Calculated properties

A neutral Tm vacancy in Nd4PmTm3Se8 (R-3m) (Tm-rich) was studied in r²SCAN+rVV10, where its formation energy without structural relaxation equals 1.15 eV.
Within DFT-r2SCAN, a neutral V_Ca center in Ca2Ru2O7 (Fd-3m) (under calcium-rich conditions) is found to have a formation energy without structural relaxation of 9.75 eV and a Δμ_tot of 2 Bohr magnetons.
A neutral V_Se center in sudovikovite (PtSe2) (under selenium-rich conditions) was studied in r²SCAN+rVV10, where its formation energy without structural relaxation equals 2.25 eV and its Δμ_tot equals 0.0 Bohr magnetons.